DFT results

At the r²SCAN level, La₂Ag₂O₂TeSe in P4mm, #99 shows a refractive indices for light polarised (across c) of 2.692 and a refractive indices for light polarised (along c) of 2.620.